Calculated properties

Task: estimate the r2SCAN+D3(BJ) result for monoclinic ordered HfS1.5Se0.5 (Pm) ((100) in-plane biaxial strain of -0.75%).
Answer: energy relative to the unstrained cell 1.386 meV/atom and mean in-plane stress, positive in tension -1.296 GPa

Task: estimate the HSE06 with spin–orbit coupling result for SrCuNb2O6F (I-4m2).
Answer: undoped Seebeck coefficient (900 K) -719 μV/K

Q: What does HSE give for tetragonal NbTi2InB (P4/mmm)?
A: The volume is 16.2 Å³ per atom.

Task: estimate the r²SCAN result for tetragonal CaZn4 (I4/mmm).
Answer: volume 18.5 Å³ per atom

Task: estimate the r²SCAN result for Cl_O (site 2 of 4) in orthorhombic IrBi3O7 (Cmcm) (1 of 28 replaced).
Answer: substitution energy 1.67 eV

Task: estimate the r²SCAN result for Ta3C2 (P-3m1).
Answer: permittivity at 633 nm (ε1) 3.3 and permittivity at 633 nm (ε2) 25

Task: estimate the r2SCAN+U result for monoclinic Tl2InPuCl6 (P21/c).
Answer: site moments (Pu) 4.72 μB

Q: What does r2SCAN+rVV10 give for orthorhombic ScSAt (Pmmn)?
A: The nearest neighbours (Sc–S) is 2.55 Å and the nearest neighbours (Sc–At) is 2.97 Å.

Q: What does r²SCAN give for tetragonal ordered Cs1.5Rb0.5S (P-4m2)?
A: The lowest optical phonon at the zone centre (negative if imaginary) is 38.22 cm⁻¹, the mean electronic relative permittivity is 3.206, the long-wavelength refractive index (mean over directions) is 1.790 and the birefringence (extraordinary less ordinary index) is 0.000.

Q: What does r2SCAN with HSE06's shift give for a-Ge24Ga19Te57 (remark: a learned potential made the glass)?
A: The refractive index at 1550 nm is 3.974.

Task: estimate the r2SCAN+U result for tetragonal MgCoAlO4 (P4122).
Answer: formation energy -2.56 eV per atom

Task: estimate the r2SCAN+rVV10 result for rhombohedral Cu2PtCl6 (R-3).
Answer: electron density of states mass 7.3 m_e, effective density of conduction states at 300 K 5e+20 per cm³, distance to the next conduction band 0.11 eV, hole mass 7.9 m_e, hole density of states mass 20 m_e and effective density of valence states at 300 K 2.3e+21 per cm³

Q: What does r2SCAN+rVV10 with HSE06 band edges give for Ge on As's site in SbAs3Se6 (P21/m) (site 2e at 0.91 0.25 0.15, in the growth that favours it most)?
A: The formation energy with Fermi level at valence band top (charge +1) is 0.94 eV, the formation energy with Fermi level at valence band top (charge 0) is 0.71 eV and the formation energy with Fermi level at valence band top (charge -1) is 0.75 eV.

Q: What does PET-OMAD-S (machine-learned potential) give for the (100) surface of ScRh2Si2 (I4/mmm) (3.9 Å film)?
A: The surface energy is 1.99 J/m².

Q: What does r2SCAN with HSE06 band edges give for the AlGaAs2(110)/Ni4B3 interface (remark: this method failed its lab check)?
A: The electron barrier is 0.80 eV and the hole barrier is 0.94 eV.

Q: What does r2SCAN+rVV10 give for rhombohedral Y2InSe (R-3m)?
A: The elastic constant (C11) is 110 GPa, the elastic constant (C12) is 31.6 GPa, the elastic constant (C13) is 60.5 GPa, the elastic constant (C33) is 103 GPa, the elastic constant (C44) is 61.9 GPa and the elastic constant (C14) is 31.0 GPa.

Task: estimate the r²SCAN result for tetragonal Fe4Zn5 (I4/mmm).
Answer: largest atomic moment 2.81 μB, magnetisation 1.07 T, size of the spin polarisation at Fermi level 30 % and lead of parallel spins over the best other order 15 meV per magnetic atom

Q: What does r²SCAN give for hexagonal Tb2Mn12P7 (P-6)?
A: The bulk modulus is 89 GPa.

Task: estimate the r²SCAN result for cubic B2O3 (I213).
Answer: formation energy -2.51 eV per atom
In experiments on B2O3 (phase not stated), the formation enthalpy is -1273.5 kJ/mol (298.15 K).

Task: estimate the r²SCAN result for monoclinic Sc6Rh2O (P21/c).
Answer: density 4.95 g/cm³

Task: estimate the r²SCAN result for tetragonal Zr2PdGa8 (P4/mmm).
Answer: volume 17.2 Å³ per atom

Q: What does r²SCAN give for Sr2CuO2Cl (R-3m)?
A: The isochoric specific heat at 298 K is 0.428 J/(g K).

Task: estimate the AM05 result for Ta4Zr2C3 (P31m).
Answer: density of states within about 0.2 eV of the Fermi level 0.762 states/eV per atom

Q: What does r²SCAN give for orthorhombic Sr2NiIr2 (Immm)?
A: The field gradient Vzz (Sr) is -8.17 ×10²¹ V/m², the field gradient's asymmetry (Sr) is 0.62, the quadrupole coupling size (Sr) is 60.3 MHz, the highest NQR line (Sr) is 9.73 MHz, the field gradient Vzz (Ni) is 3.20 ×10²¹ V/m² and the field gradient's asymmetry (Ni) is 0.74.